Simulation summary

crystal & symmetry & method & Sommerfeld coefficient [mJ/(mol K²)] \\
\hline
tetragonal Ag$_{4}$Nb & I4/m & PBEsol+DMFT & 20.180 \\